| compound | space group | functional | result |
|---|---|---|---|
| Nb₂Co₃Ni₃ intermetallic | Pmmm | r2SCAN | magnetisation μ_0M 0.089 T; Fermi-level spin polarization -89 % |
| manganese palladium tin antimonide (Mn₂Pd₄SnSb) | R3̄m | r2SCAN | magnetisation μ_0M 0.78 T; Fermi-level spin polarization 0.0 % |
| lithium manganese chromium fluoride (LiMnCr₂F₈) | Cmm2 | r²SCAN+U | magnetisation μ_0M 0.16 T |
| Fe₂Co₃Ni₂ intermetallic | C2/m | r2SCAN | magnetisation μ_0M 1.88 T; Fermi-level spin polarization -62 % |
| La₅Mg₄Al₄ intermetallic | I4/m | r2SCAN | magnetisation μ_0M 0.075 T; Fermi-level spin polarization 24 % |
| cesium tetrachlorochromate(II) (Cs₂CrCl₄) | Cmce | r²SCAN+U+rVV10 | magnetisation μ_0M 0.21 T |
| Ni₆RuCu intermetallic | P4/mmm | r2SCAN | magnetisation μ_0M 0.78 T; Fermi-level spin polarization -54 % |
| lithium manganese platinum oxide (Li₄MnPtO₆) | C2 | r²SCAN+U | magnetisation μ_0M 0.33 T |